{"formula": "CuPd3Pt4", "sg": "#69", "xc": "PBEsol+DMFT", "largest long-lived d-shell local moment in the paramagnetic state [Bohr magnetons]": 0.083, "maximum equal-time d-shell moment [Bohr magnetons]": 0.799, "m*/m_band": 1.048}